Calculated properties

DFT (r2SCAN) predicts that interstitial Cl in Zr2TiN2 [C2/m] has a change in total magnetic moment of the cell on adding one Cl atom of 0.00 Bohr magnetons.